* Hf3Fe2In (P4/mmm): r2SCAN+rVV10 unit-cell volume 103.5 Å³, number of formula units Z 1
* K3Ca2PaS6 (C2/m): r2SCAN+rVV10 unit-cell volume (24 atoms) 625.9 Å³, volume per atom 26.08 Å³
* Li2CaSi (Pmmn): r2SCAN unit-cell volume 166.2 Å³, number of formula units Z 2
* alpha-cristobalite silicon(IV) oxide (P41212): HSE06 unit-cell volume (Z = 4) 182.6 Å³, volume per atom 15.21 Å³
* LaCuOTe (lanthanum copper oxytelluride) (P4/nmm): MS2 unit-cell volume 159.0 Å³, number of formula units Z 2, volume per atom 19.87 Å³
* NbTiS4 (P-1): rVV10 unit-cell volume (Z = 1) 118.1 Å³
* B-type samarium sesquioxide: vdW-DF3-opt2 unit-cell volume 447.0 Å³, number of formula units Z 6
* rutile tungsten(IV) oxide (P42/mnm): PBE unit-cell volume (Z = 2) 67.87 Å³